PBEsol+DMFT run on KNi₂Te₂ in I4/mmm finished: electronic specific heat coefficient = 17.625 mJ/(mol K²)
PBEsol+DMFT run on Ca2Ni4AgSb3 in P-4m2 finished: electronic specific heat coefficient = 18.41 mJ/(mol K²)
PBEsol+DMFT run on NbCoSi in P-62m finished: electronic specific heat coefficient = 6.852 mJ/(mol K²)
PBEsol+DMFT run on V₆ZnAu in Pm3̄ finished: electronic specific heat coefficient = 77.752 mJ/(mol K²)
PBEsol+DMFT run on LuNi₅ in P6/mmm finished: electronic specific heat coefficient = 37.986 mJ/(mol K²)
PBEsol+DMFT run on Hf₃Rh₂Pt in P4/mmm finished: electronic specific heat coefficient = 12.264 mJ/(mol K²)
PBEsol+DMFT run on Nb₅Ga₂C₃ in R3̄m finished: electronic specific heat coefficient = 7.61 mJ/(mol K²)
PBEsol+DMFT run on V3Al in Cmmm finished: electronic specific heat coefficient = 15.996 mJ/(mol K²)
PBEsol+DMFT run on Co2Zn2Ga in P4/mbm finished: electronic specific heat coefficient = 6.815 mJ/(mol K²)
PBEsol+DMFT run on (110)-oriented RhNi₄ surface in I4/m, 4.0 Å film finished: electronic specific heat coefficient = 82.10 mJ/(mol K²)
PBEsol+DMFT run on Ti₆CuTe₂ in P6̄2m, on the lattice of Zr6CuTe2 finished: electronic specific heat coefficient = 21.996 mJ/(mol K²)
PBEsol+DMFT run on Fe₇Ge in I4/mmm finished: electronic specific heat coefficient = 176.88 mJ/(mol K²)